Computed values

According to r2SCAN+rVV10 with HSE06 band edges, the interface between K (110) and Ca-terminated orthorhombic perovskite-type CaZrO3 (010) has an electron barrier of 1.26 eV. According to r2SCAN+rVV10 with HSE06 band edges, ThIr5 (0001)/rhombohedral InSe (0001) (remark: this method failed a lab check: a barrier's change between two metals on one substrate) has an electron barrier of 0.418 eV and a hole barrier of 0.706 eV. At the r2SCAN+U level, Al3Fe2Y3O12 garnet shows a highest phonon frequency of 836 cm-1, a mean phonon frequency of 401 cm-1, a Debye temperature of the mean phonon frequency of 770 K, a widest phonon gap of 68 cm-1, a zero point energy of 74.6 meV/atom and an isochoric specific heat at 298 K of 0.556 J/(g K). At the r2SCAN level, the P 2p core level of ordered In0.5Al0.5P (space group I-42d) (reference: CoP, in space group 62) shows a binding energy from the valence band top of 127.38 eV, a binding energy shift of -2.12 eV, an initial state part of the shift of -2.67 eV and a screening part of the shift of 0.55 eV. According to HSE06, the bismuth tantalum oxide Bi4Ta2O11 (space group P-1) has a calculated band gap of 4.1 eV. At the r2SCAN+rVV10 with HSE06 band edges level, a Cu2SiSe3 (010)/CdTe (110) junction shows a valence offset (film less substrate) of 0.121 eV and a conduction offset (film less substrate) of 0.243 eV. At the r2SCAN+rVV10 with HSE06 band edges level, the interface between Cd (0001) and rutile-type ZnF2 (100) shows an electron barrier of 0.337 eV. According to r2SCAN, vysotskite (palladium sulfide) (space group P42/m) has a shear modulus of 35.8 GPa, a Young's modulus of 98.0 GPa, a Poisson ratio of 0.37, a density of 6.61 g/cm³, a hydrostatic bulk modulus of 124 GPa and a universal anisotropy index of 0.68. Measurements on it find a density of 6.6 g/cm³ (298 K).